Calculated properties

compound; space group; case; theory; result; measured
ScRh3B2; Cm; -; r2SCAN; "density 8.37 g/cm³; energy above competing phases 14 meV/atom; cohesive energy 6.17 eV/atom; states at Fermi level 0.34 per eV per atom"; -
LiSr2Ir3; R-3m; -; r2SCAN; "density 10.82 g/cm³; cohesive energy 4.71 eV/atom; states at Fermi level 0.41 per eV per atom"; -
SrPt3Tl2; P6/mmm; -; r2SCAN; "density 13.78 g/cm³; cohesive energy 4.26 eV/atom; states at Fermi level 0.268 per eV per atom"; -
Y2Zn2Ge2Te; R-3m; -; PBE; "density 5.93 g/cm³; energy above competing phases 19 meV/atom; cohesive energy 3.66 eV/atom; states at Fermi level 0.09 per eV per atom"; -
FeCrVO7; Cc; -; r2SCAN+U; "density 2.50 g/cm³; energy above competing phases 21 meV/atom"; -
Ni3Sc2S6; P-31m; -; r2SCAN; "density 4.04 g/cm³; cohesive energy 4.82 eV/atom"; -
La2ThAl3; Cmcm; -; r2SCAN; "density 5.67 g/cm³; energy above competing phases 49 meV/atom; cohesive energy 4.48 eV/atom; states at Fermi level 0.77 per eV per atom"; -
Dy2OS2; P21/c; -; r2SCAN; "density 7.02 g/cm³; energy above competing phases 9 meV/atom"; -
Na2ZnSe2; Ibam; -; r2SCAN; "density 3.79 g/cm³; energy above competing phases 6 meV/atom; cohesive energy 2.85 eV/atom"; -
Rb4BiSbCl12; R-3; -; r2SCAN+rVV10; "density 3.42 g/cm³; energy above competing phases 11 meV/atom; cohesive energy 3.03 eV/atom"; -
TaRuSb; F-43m; -; r2SCAN; "density 11.51 g/cm³; cohesive energy 6.06 eV/atom"; -
CaLa2Bi2Te3; I4/mmm; -; r2SCAN; "density 6.99 g/cm³; energy above competing phases 41 meV/atom; cohesive energy 4.17 eV/atom; states at Fermi level 0.07 per eV per atom"; -
MnRhIr2O5F3; Pmn21; -; r2SCAN+U; "density 8.30 g/cm³; energy above competing phases 24 meV/atom; states at Fermi level 0.27 per eV per atom"; -
Sr2VO4; P21/c; -; r2SCAN+U; "density 4.54 g/cm³; energy above competing phases 20 meV/atom"; -
Ba3Mn(CN)3; P63/m; -; PBE; "density 4.27 g/cm³; energy above competing phases 21 meV/atom; cohesive energy 5.39 eV/atom; states at Fermi level 0.18 per eV per atom"; -
Rb2Co2O5; R32; -; r2SCAN+U; density 3.37 g/cm³; -
TlW2O6; Ima2; without spin polarization; r2SCAN; "density 8.08 g/cm³; cohesive energy 5.96 eV/atom; states at Fermi level 0.582 per eV per atom"; -
Heusler HfNi2Al; Fm-3m; -; PBEsol; "density 9.846 g/cm³; mean distance to the nearest neighbour 2.605 Å; lattice constant a 6.017 Å; mean distance from the Ni site to its 8 nearest neighbours 2.605 Å"; a = 6.081 Å (Cu2MnAl type)
CePd4In3; P4/mmm; -; PBE; "density 9.66 g/cm³; energy above competing phases 94 meV/atom; cohesive energy 3.81 eV/atom; states at Fermi level 1.29 per eV per atom"; -
SrYHg2; Fm-3m; -; PBE; "density 8.39 g/cm³; energy above competing phases 59 meV/atom; cohesive energy 2.01 eV/atom; states at Fermi level 0.76 per eV per atom"; -
Ta3WC3; R3m; -; r2SCAN+rVV10; "density 15.16 g/cm³; energy above competing phases 42 meV/atom; cohesive energy 8.65 eV/atom; states at Fermi level 0.26 per eV per atom"; -
TlNiCl3; Pm-3m; -; r2SCAN+U+rVV10; "density 5.53 g/cm³; energy above competing phases 34 meV/atom"; -
L12 triiron aluminide; -; -; PBE; "density 6.64 g/cm³; energy above competing phases -35 meV/atom; cohesive energy 4.74 eV/atom; states at Fermi level 0.41 per eV per atom"; Fe3Al (DO3, Fm-3m): density 6.72 g/cm³ (listed for Cr-containing Fe3Al (about 5% Cr, minor Mo, Nb, Zr, B))
cubic Na3SbSe4; I-43m; -; r2SCAN+rVV10; "density 4.11 g/cm³; energy above competing phases -3 meV/atom; cohesive energy 3.00 eV/atom"; -
BaCr2F12; R-3; -; r2SCAN+U; "density 3.59 g/cm³; energy above competing phases -3 meV/atom"; -
SmN; Fm-3m; -; r2SCAN+rVV10; density 8.53 g/cm³; density 8.494 g/cm³ (X-ray)
LiVO(O2)2; Imm2; -; PBE; "density 1.86 g/cm³; energy above competing phases 401 meV/atom; cohesive energy 4.54 eV/atom"; -
KMgFeH7; Cmme; -; PBE; "density 2.11 g/cm³; energy above competing phases -14 meV/atom; cohesive energy 2.50 eV/atom"; -
KMnF5; Immm; -; r2SCAN+U; "density 3.08 g/cm³; energy above competing phases 82 meV/atom"; -
K2SrBe2H8; R-3m; -; r2SCAN+rVV10; "density 2.02 g/cm³; energy above competing phases 18 meV/atom; cohesive energy 2.77 eV/atom"; -
Zn4In3N5F2; I-4m2; -; r2SCAN+rVV10; density 6.14 g/cm³; -
Sr2CaNBi; P4/mmm; -; PBEsol; "density 5.563 g/cm³; mean distance to the nearest neighbour 2.723 Å; mean distance from Ca to its 2 nearest neighbours 2.439 Å; mean distance from Sr to its 2 nearest neighbours 2.589 Å"; -